Computed values

crystal	space group	case	method	remark	result
CdInPS	R3m	O on P's site	r2SCAN+rVV10 with HSE06 band edges	-	ZPL energy for hole capture by the 0 charge state 1.37 eV; Franck-Condon shift d$_{FC}$ for capture of a hole by a center of charge 0 0.16 eV; mean phonon energy ħω for hole capture at q = 0 28 meV; Huang–Rhys factor (lower bound) for hole capture in the 0 charge state 5.6; classical nonradiative hole-trapping barrier (defect charge 0 before capture) 2.35 eV; E$_{em}$ (radiative h⁺ capture, initial charge 0) 1.22 eV
Mo$_4$O$_{15}$Y$_2$	No. 14	O vacancy, site 4e at 0.28 0.65 0.08	r2SCAN with HSE06 band edges	further charges may be stable	ZPL energy for hole capture by the +1 charge state 2.85 eV; Franck-Condon shift d$_{FC}$ for capture of a hole by a center of charge +1 1.01 eV; mean phonon energy ħω for hole capture at q = +1 87 meV; Huang–Rhys factor (lower bound) for hole capture in the +1 charge state 11.6; classical nonradiative hole-trapping barrier (defect charge +1 before capture) 0.84 eV; E$_{em}$ (radiative h⁺ capture, initial charge +1) 1.84 eV
BeCdS$_2$	No. 122	Cd vacancy	r2SCAN with HSE06 band edges	further charges may be stable	zero-phonon transition energy for electron capture by the q = -1 defect 2.11 eV; lattice relaxation energy for electron capture by the -1 charge state 0.50 eV; mean phonon energy ħω for electron capture at q = -1 46 meV; lower bound on the HR factor for electron capture at charge -1 11.0; classical ΔE$_b$ for nonradiative electron capture at charge -1 1.29 eV; emission peak energy for radiative electron capture in charge state -1 1.61 eV
3C-SiC	F-43m	Ca on Si's site	r2SCAN with HSE06 band edges	-	zero-phonon transition energy for electron capture by the q = +1 defect 1.28 eV; lattice relaxation energy for electron capture by the +1 charge state 0.41 eV; mean phonon energy ħω for electron capture at q = +1 51 meV; lower bound on the HR factor for electron capture at charge +1 8.1; classical ΔE$_b$ for nonradiative electron capture at charge +1 0.45 eV; emission peak energy for radiative electron capture in charge state +1 0.86 eV
cubic Dy$_2$O$_3$	-	O self-interstitial	r2SCAN with HSE06 band edges	-	zero-phonon transition energy for electron capture by the q = 0 defect 3.50 eV; lattice relaxation energy for electron capture by the 0 charge state 3.75 eV
sillimanite (Al$_2$O$_5$Si)	-	Al vacancy, site 4a at 0 0 0	r2SCAN with HSE06 band edges	-	zero-phonon transition energy for electron capture by the q = -2 defect 3.02 eV; lattice relaxation energy for electron capture by the -2 charge state 1.47 eV; mean phonon energy ħω for electron capture at q = -2 77 meV; lower bound on the HR factor for electron capture at charge -2 19.1; classical ΔE$_b$ for nonradiative electron capture at charge -2 0.40 eV; emission peak energy for radiative electron capture in charge state -2 1.54 eV
S$_4$Y$_2$Zn	No. 62	vanadium substitutional on Zn	r2SCAN with HSE06 band edges	further charges may be stable	ZPL energy for hole capture by the 0 charge state 1.98 eV; Franck-Condon shift d$_{FC}$ for capture of a hole by a center of charge 0 0.57 eV; mean phonon energy ħω for hole capture at q = 0 35 meV; Huang–Rhys factor (lower bound) for hole capture in the 0 charge state 16.4; classical nonradiative hole-trapping barrier (defect charge 0 before capture) 0.86 eV; E$_{em}$ (radiative h⁺ capture, initial charge 0) 1.41 eV
cubic perovskite BaO$_3$Zr	-	O vacancy	r2SCAN with HSE06 band edges	further charges may be stable	ZPL energy for hole capture by the +1 charge state 3.37 eV; mean phonon energy ħω for hole capture at q = +1 55 meV; E$_{em}$ (radiative h⁺ capture, initial charge +1) 2.47 eV
diopside-type CaGe$_2$MgO$_6$	-	Al substitutional on Ge	r2SCAN with HSE06 band edges	further charges may be stable	zero-phonon transition energy for electron capture by the q = 0 defect 3.76 eV
ferroelectric LiNbO3	R3c	Nb on Li's site	hybrid DFT (HSE06)	-	ZPL energy for hole capture by the +3 charge state 3.75 eV; Franck-Condon shift d$_{FC}$ for capture of a hole by a center of charge +3 1.03 eV; mean phonon energy ħω for hole capture at q = +3 77 meV; Huang–Rhys factor (lower bound) for hole capture in the +3 charge state 13.4; classical nonradiative hole-trapping barrier (defect charge +3 before capture) 1.78 eV; E$_{em}$ (radiative h⁺ capture, initial charge +3) 2.71 eV
Al$_2$Ca$_4$O$_{11}$Si$_2$	No. 5	Li substitutional on Ca, site 2a at 0 0 0	r2SCAN with HSE06 band edges	further charges may be stable	zero-phonon transition energy for electron capture by the q = 0 defect 5.16 eV; lattice relaxation energy for electron capture by the 0 charge state 1.23 eV; mean phonon energy ħω for electron capture at q = 0 70 meV; lower bound on the HR factor for electron capture at charge 0 17.7; classical ΔE$_b$ for nonradiative electron capture at charge 0 3.12 eV; emission peak energy for radiative electron capture in charge state 0 3.92 eV
Hf$_7$O$_{16}$Zr	No. 2	N substitutional on O, site 2i at 0.39 0.85 0.98	r2SCAN with HSE06 band edges	further charges may be stable	zero-phonon transition energy for electron capture by the q = 0 defect 4.12 eV; lattice relaxation energy for electron capture by the 0 charge state 1.27 eV; mean phonon energy ħω for electron capture at q = 0 53 meV; lower bound on the HR factor for electron capture at charge 0 24.0; emission peak energy for radiative electron capture in charge state 0 2.84 eV
BaCa(CO3)2	P21/m	Tb on Ca's site	r2SCAN with HSE06 band edges	-	ZPL energy for hole capture by the -1 charge state 4.77 eV; Franck-Condon shift d$_{FC}$ for capture of a hole by a center of charge -1 1.83 eV; mean phonon energy ħω for hole capture at q = -1 95 meV; classical nonradiative hole-trapping barrier (defect charge -1 before capture) 1.18 eV; E$_{em}$ (radiative h⁺ capture, initial charge -1) 2.94 eV; emission FWHM at 300 K for hole capture in charge state -1 1.01 eV
CdMg$_2$Se$_3$	No. 9	Cd-on-Se antisite, site 4a at 0.37 0.09 0.12	r2SCAN+rVV10 with HSE06 band edges	-	ZPL energy for hole capture by the +1 charge state 1.75 eV; Franck-Condon shift d$_{FC}$ for capture of a hole by a center of charge +1 0.72 eV; mean phonon energy ħω for hole capture at q = +1 16 meV; classical nonradiative hole-trapping barrier (defect charge +1 before capture) 0.37 eV; E$_{em}$ (radiative h⁺ capture, initial charge +1) 1.03 eV; emission FWHM at 300 K for hole capture in charge state +1 0.46 eV
AsB$_2$P	No. 115	B vacancy	r2SCAN with HSE06 band edges	further charges may be stable	zero-phonon transition energy for electron capture by the q = 0 defect 0.95 eV; lattice relaxation energy for electron capture by the 0 charge state 0.10 eV; mean phonon energy ħω for electron capture at q = 0 55 meV; lower bound on the HR factor for electron capture at charge 0 1.8; classical ΔE$_b$ for nonradiative electron capture at charge 0 1.88 eV; emission peak energy for radiative electron capture in charge state 0 0.85 eV
GaInO$_4$Zn	No. 160	W substitutional on Ga	hybrid DFT (HSE06)	-	ZPL energy for hole capture by the +2 charge state 1.91 eV; Franck-Condon shift d$_{FC}$ for capture of a hole by a center of charge +2 0.97 eV; mean phonon energy ħω for hole capture at q = +2 84 meV; Huang–Rhys factor (lower bound) for hole capture in the +2 charge state 11.6; classical nonradiative hole-trapping barrier (defect charge +2 before capture) 0.22 eV